Calculated properties

- cadmoselite (cadmium selenide): HSEsol calculated E_g 1.48 eV [experiment: band gap = 1.8 eV (0 K)]
- HfSeS (P3m1, No. 156): HSE06 with spin-orbit coupling calculated E_g 1.32 eV